First-principles data

yttrium palladium silicide (YPdSi$_2$) (R$\bar{3}$m)
functional: DFT (r2SCAN)
ρ$_{ph}$(300 K) in the ab plane: 22.71 micro-ohm cm
phonon contribution to the c-axis resistivity at 300 K: 27.89 micro-ohm cm
electron-phonon mass enhancement parameter λ: 0.535
electron mean free path at 300 K: 7.424 nm

Li4(OH)3Cl (P21/m)
functional: DFT (r2SCAN)
remark: without LO-TO splitting
highest-frequency Γ mode without LO–TO splitting: 3794 cm^-1

thulium platinum phosphide (TmPtP) (P$\bar{6}$m2)
functional: DFT (r2SCAN)
5d orbital population per Tm atom (occupied states): 2.1
centre of gravity of the occupied Tm 5d states with respect to the Fermi energy: -3.35 eV
5d orbital population per Pt atom (occupied states): 8.9
centre of gravity of the occupied Pt 5d states with respect to the Fermi energy: -4.15 eV
3p orbital population per P atom (occupied states): 3.8
centre of gravity of the occupied P 3p states with respect to the Fermi energy: -4.28 eV

alpha-vanadium pentoxide (Pmmn), point defect $\mathrm{Co_{V}}$
functional: r2SCAN+rVV10 with HSE06 band edges
remark: further charges may be stable
unpaired-spin count for q = +4: 2
unpaired-spin count for q = +3: 1
unpaired-spin count for q = +2: 2
unpaired-spin count for q = 0: 2
unpaired-spin count for q = -1: 5

intermetallic LiIr$_3$ (Imm2)
functional: DFT (r2SCAN)
ρλ along the worst axis: 11.0 ×10⁻¹⁶ Ω m²

thallium bismuth indium telluride (Tl$_3$Bi$_2$InTe$_6$) (C2/m)
functional: r2SCAN+rVV10
E$_{form}$: -0.36 eV atom⁻¹

WAgAsO$_6$ (P$\bar{3}$1c)
functional: DFT (r2SCAN)
4d orbital population per Ag atom (occupied states): 9.9
occupied Ag 4d band centre relative to the VBM: -1.21 eV
5d orbital population per W atom (occupied states): 3.0
occupied W 5d band centre relative to the VBM: -5.65 eV
4s orbital population per As atom (occupied states): 0.7
occupied As 4s band centre relative to the VBM: -10.61 eV

LiSi2Sb3 (Imm2)
functional: SevenNet-l3i5 (machine-learned potential)
remark: without LO-TO splitting
highest-frequency Γ mode without LO–TO splitting: 412 cm^-1

Sc4Ir2In5 (P2/m)
functional: DFT (r2SCAN)
unscreened free-carrier plasma energy ħω_p: 3.97 eV
smallest eigenvalue of the unscreened plasma frequency tensor: 2.83 eV
lowest plasmon excitation energy: 12.55 eV
−Re(ε)/Im(ε) at a wavelength of 633 nm: 0.23
fraction of incident sunlight absorbed by an opaque specimen: 38 %
visible light transmission (VLT) through a 10 nm film: 27 %

(100)-oriented ZrSi$_2$O$_6$ surface (C2/c), 2 O termination above Si and O
functional: DFT (r2SCAN)
γ$_{surf}$: 1.03 J m⁻²

HgTe (mercury telluride) (F$\bar{4}$3m)
functional: DFT-PBEsol
remark: doubtful: two programs disagree under PBEsol
average linear CTE at 300 K: 5.021 ppm/°C
measured: linear thermal expansion coefficient = 4.6 10⁻⁶/K (300 K)

CdCu$_2$GeSe$_2$S$_2$ (Fmm2), electrons
functional: r2SCAN + spin-orbit coupling
remark: The undoped crystal's own electrons and holes change the coefficient by 10 μV/K or more up to 10¹⁸ per cm³ at 600 K and up to 10¹⁹ at 900 K, and the second set's often at heavier doping and lower temperature too. Those values hang on the gap, and on giving electrons and holes the same relaxation time. r2SCAN usually makes a gap too narrow. HSE06 gives these bands a gap of 1.19 eV
Seebeck coefficient α for a doping density of 1e+18/cm³ at 300 K: -213 μV/K
Seebeck coefficient α for a doping density of 1e+19/cm³ at 300 K: -76 μV/K
Seebeck coefficient α for a doping density of 1e+20/cm³ at 300 K: -37 μV/K

potassium lanthanum indium bromide (KLaIn$_2$Br$_6$) (R3), on the lattice of KYIn2Br6
functional: DFT-PBEsol
minimum optical phonon frequency ω$_{min}$ at the Γ point (imaginary modes negative): 29.10 cm^-1
average high-frequency dielectric constant: 4.006
orientationally averaged refractive index in the long-wavelength limit: 2.002
birefringence Δn (n$_e$ − n$_o$): -0.049

Ta (100)/Po (100) stack
functional: r2SCAN+rVV10
work of interfacial separation: 3.38 J m⁻²
smallest cross-interface atomic separation: 2.94 Å
junction contact potential: -0.55 eV

Al2PtIrFe2Mn2 (No. 115)
functional: DFT (r2SCAN)
g(E$_F$): 0.41 per eV per atom

Cu$_2$TeCl$_6$ (R$\bar{3}$), sheet, 2 layers
functional: HSE06+D3
cleaving energy: 0.18 J m⁻²

Mn2GaB2 (Cmmm)
functional: DFT (r2SCAN)
CIELAB lightness L*: 74
CIELAB a*: -3
yellowness (b*): 3
C*: 4

Ti2NiAl3 (P63/mmc), (10-10) surface, 4.4 Å film
functional: DFT-PBEsol
average DOS within approximately ±0.2 eV of the Fermi level: 0.998 states/eV per atom
electron spin polarization in an energy window around E$_F$: 3.07 %
largest on-site spin moment: 0.559 μB

intermetallic In$_3$SnBi (P2$_1$/m)
functional: r2SCAN+rVV10
elastic constant C$_{46}$: 0.5 GPa

intermetallic Sr$_2$Ag$_3$ (Cmcm)
functional: DFT (r2SCAN)
average atomic basin volume of strontium from Bader analysis: 22.2 Å³
average atomic basin volume of silver from Bader analysis: 33.3 Å³

CuGe$_2$SSe$_2$ (P3m1)
functional: DFT (r2SCAN)
remark: doubtful: it includes the strain energy of another functional's geometry
E$_{form}$: -0.15 eV atom⁻¹

TlP$_4$N$_7$ (Pmn2$_1$)
functional: DFT (r2SCAN)
electron DOS mass m$_{de}$: 1.5 m₀
effective density of states in the conduction band at 300 K: 4.5e+19 cm^-3
splitting between the lowest and second-lowest conduction bands: 0.10 eV
m$_h$*: 1.5 m₀
density of states effective mass of holes: 4.1 m₀
N$_v$ at 300 K: 2e+20 cm^-3

HfTeSe$_2$ (P2$_1$/m)
functional: vdW-DF-cx
E$_{form}$: -0.93 eV atom⁻¹

MnSbO (P4/nmm)
functional: r2SCAN+rVV10
E$_{form}$: -1.15 eV atom⁻¹